Calculated properties

RuCo2Ni (Cm), +3% biaxial strain in the (010) plane / PBEsol+DMFT / coefficient of the T-linear term in the electronic heat capacity 42.48 mJ/(mol K²)
A15 Mo3Sn (Pm-3n) / r²SCAN / lowest zone-center optical phonon frequency (negative if imaginary) 105.0 1/cm / coefficient of linear expansion at 300 K averaged over the three principal axes 6.465 10⁻⁶/K / Grüneisen parameter at 300 K 1.888 / CP(T = 300 K) 95.88 J/(mol K) / entropy at 298.15 K 122.24 J/(mol K)
Rh7Sn3 (C2/m) / r²SCAN / energy above hull (E_hull) 30 meV per atom / E_coh per atom 5.10 eV/atom / DOS(EF) 0.57 per eV per atom / γ_bare 13.4 mJ/(mol K²) / mass density 11.57 g/cm³ / ΔEf with SOC -0.306 eV/atom
CaLa4Si3O13 (P63) / r²SCAN / constant-volume heat capacity (Cv, 50 K) 69 J/(mol K) / constant-volume heat capacity (Cv, 100 K) 176 J/(mol K) / constant-volume heat capacity (Cv, 200 K) 311 J/(mol K) / constant-volume heat capacity (Cv, 298 K) 382 J/(mol K) / constant-volume heat capacity (Cv, 600 K) 472 J/(mol K) / constant-volume heat capacity (Cv, 1000 K) 504 J/(mol K)
La2MgCu4Ga3 (P-4m2) / r²SCAN / energy above hull (E_hull) 58 meV per atom / E_coh per atom 3.76 eV/atom / DOS(EF) 0.66 per eV per atom / γ_bare 15.7 mJ/(mol K²) / mass density 6.73 g/cm³
Rh2SnSi (Pmmn) / r²SCAN / energy above hull (E_hull) 0.0 meV per atom / E_coh per atom 5.40 eV/atom / DOS(EF) 0.29 per eV per atom / γ_bare 2.68 mJ/(mol K²) / mass density 8.90 g/cm³ / ΔEf with SOC -0.697 eV/atom
a-Si0.458C0.153N0.389:H (28 at.% H, density 2.725 g/cm³) / r²SCAN+rVV10 (remark: a learned potential made the glass) / phonon contribution to the entropy at 300 K 1.022 k_B per atom / ZPE 155 meV per atom
TlCuScS3 (P21/m) / r²SCAN / energy above hull (E_hull) 54 meV per atom / E_coh per atom 4.25 eV/atom / DOS(EF) 0.44 per eV per atom / γ_bare 6.18 mJ/(mol K²) / mass density 5.00 g/cm³ / ΔEf with SOC -1.080 eV/atom
La2TlGe2 (P4/mbm) / r²SCAN / energy above hull (E_hull) 0.0 meV per atom / E_coh per atom 4.36 eV/atom / DOS(EF) 0.41 per eV per atom / γ_bare 4.90 mJ/(mol K²) / mass density 7.67 g/cm³ / ΔEf with SOC -0.829 eV/atom
Ta5CuGe3 (P63/mcm), element: Ge / a learned potential, harmonic, on a structure that the potential relaxed and DFT didn't / MLIP ratio of the top to the bottom of the first phonon gap (1 if gapless) 1 / ZPE (MLIP) 30.1 meV per atom / vibrational contribution to the entropy at T = 298 K (ML potential) 306.0 J/(mol K) / average vibrational frequency of Ge from a machine-learning potential 200 1/cm / rms displacement of Ge along one axis at 298 K from a machine-learned potential 0.065 Å
GaCrO3 (C2/m), element: Ga / harmonic phonons in HSE06 (as a correction to r²SCAN's, with PBEsol+U's Born charges) / first phononic band gap edge ratio ω_top/ω_bottom from HSE06 (1 when there is no gap) 1 / HSE06 zero-point energy 77.8 meV per atom / phonon entropy at 298 K calculated with the HSE06 hybrid functional 76.0 J/(mol K) / HSE06 harmonic constant-volume heat capacity CV at 298 K 88.0 J/(mol K) / average vibrational frequency of Ga (HSE06) 258 1/cm / ⟨F⟩_Ga (HSE06) 373.7 N/m
La2B4O9 (P-1) / r²SCAN / vibrational contribution to the entropy at 50 K 10 J/(mol K) / vibrational contribution to the entropy at 100 K 44 J/(mol K) / vibrational contribution to the entropy at 200 K 123 J/(mol K) / vibrational contribution to the entropy at 298 K 198 J/(mol K) / vibrational contribution to the entropy at 600 K 386 J/(mol K) / vibrational contribution to the entropy at 1000 K 555 J/(mol K)